Calculated properties

According to MACE-MPA-0 (machine-learned potential), ZrSiO4 [R-3m, No. 166] has a cell volume (hexagonal axes) of 174.3 Å³, a number of atoms in the cell of 18 and a volume per atom of 9.683 Å³.
According to MACE-MPA-0 (machine-learned potential), ordered Ge0.25Si0.75 [Cmme, No. 67] has a unit cell volume of 354.4 Å³, a number of atoms in the cell of 16 and a volume per atom of 22.15 Å³.
At the DFT-r2SCAN level, SmFeCo3B [P6/mmm, No. 191] shows a conventional cell volume (Z = 2) of 154.0 Å³.
At the TM level, IrPtSi2 [Pmc21, No. 26] shows a unit cell volume (8 atoms) of 115.1 Å³.
According to DFT-PBEsol, Zr2Pt2GeSi [R3m, No. 160] has a cell volume V (hexagonal axes) of 340.1 Å³ and a number of atoms in the cell of 18.
According to PET-OMat-S (machine-learned potential), SrZn6 [P4/mmm, No. 123] has a unit cell volume of 143.9 Å³ and a number of formula units Z of 1.
According to DFT-r2SCAN, AgAu4InSn2 [Pmm2, No. 25] (remark: doubtful: it relaxed to a cell whose proportions differ from the given one's by over 8%) has a volume of the conventional unit cell (8 atoms) of 167.9 Å³ and a volume per atom of 20.99 Å³.
At the DFT-PBEsol level, BaMgGa3 [I-4m2] shows a cell volume V (Z = 2) of 230.0 Å³.
At the PET-OMat-S (machine-learned potential) level, wolframite-type NiMoO4 [P2/c] shows a unit cell volume of 131.3 Å³ and a number of atoms in the cell of 12.
At the DFT-r2SCAN level, phenakite-type BeP2N4 shows a volume of the conventional unit cell (hexagonal axes, 126 atoms) of 1167 Å³ and a volume per atom of 9.260 Å³.
According to MACE-MPA-0 (machine-learned potential), ordered Sc0.2Al0.8N [I-4m2, No. 119] has a cell volume of 228.5 Å³ and a number of atoms in the cell of 20.
According to DFT-r2SCAN, Pt4Ge [P4/nmm, No. 129] has a unit cell volume of 643.2 Å³ and a number of atoms in the cell of 40.
At the B3LYP level, beta-NaFeO2 shows a unit cell volume of 221.9 Å³, a number of atoms in the cell of 16 and a volume per atom of 13.87 Å³.
At the DFT-PBEsol level, SnSi2O6 [C222, No. 21] shows a cell volume V (18 atoms) of 291.7 Å³.
According to DFT-r2SCAN, LaAl4Si3 [R-3, No. 148] has a unit cell volume (hexagonal axes) of 1008 Å³ and a number of atoms in the cell of 48.
According to DFT-PBE, FeAl2O4 [Fd-3m] has a unit cell volume of 553.8 Å³ and a number of formula units Z of 8.
At the DFT (LDA) level, α-MgCl2 shows a unit cell volume (hexagonal axes, Z = 3) of 188.3 Å³.
According to DFT-HSE06, In3Se2S2 [C2/m] has a conventional cell volume of 335.7 Å³ and a number of formula units Z of 2.
At the DFT-r2SCAN level, Co3ZnGa3 [Pmm2, No. 25] shows a cell volume V (77 atoms) of 988.7 Å³.
At the DFT-PBE level, InGaS3 [R32] shows a cell volume V (hexagonal axes) of 623.5 Å³ and a number of atoms in the cell of 30.
At the r2SCAN+rVV10 level, Tl2CaTa2O7 [C2/m, No. 12] shows a volume of the conventional unit cell of 351.4 Å³ and a number of formula units Z of 2.
According to DFT-r2SCAN, KLiSe [P4/nmm] has a unit cell volume (Z = 2) of 146.2 Å³ and a volume per atom of 24.37 Å³.
At the DFT-HSE06 level, Ca2MgO3 [P-3m1, No. 164] shows a unit-cell volume (Z = 1) of 73.92 Å³.
At the DFT-PBEsol level, SbInSe3 [P21/m, No. 11] shows a unit cell volume (10 atoms) of 266.6 Å³.